Computed values

[r²SCAN] Au3CuIn2Sn6 (P-3m1), (10-10) surface, 7.6 Å film: mean density of states in a window of roughly ±0.2 eV centred on E_F = 0.313 states/eV per atom
[r²SCAN] orthorhombic V3B4 (Immm): dω_max/dP = 4.4 cm-1/GPa, Gruneisen parameter of the highest phonon mode = 1.39, minimum mode Grüneisen parameter for frequencies at or above 50 cm-1 = 1.13, incompressibility = 290 GPa